C$_{14}$H$_{16}$N$_2$OPd (P-1, triclinic) | r²SCAN+rVV10 | hole mass (at 16° from [10−1]): 42 m_e
BiCuOSe(101) slab (P4/nmm, tetragonal), outermost layer Bi, subsurface CuO, from the bulk band edges | HSE06 hybrid DFT | surface electron affinity: 3.07 eV
BaRaCaWO$_6$ (F-43m, cubic) | r2SCAN meta-GGA | calculated band gap: 3.27 eV
ordered Mg$_{0.25}$Cd$_{0.75}$S (P-43m, cubic), fluorine-for-sulfur substitution | r²SCAN+rVV10 with HSE06 band edges | unpaired electrons (charge +1): 0.00 | unpaired electrons (charge 0): 1 | unpaired electrons (charge -1): 0.00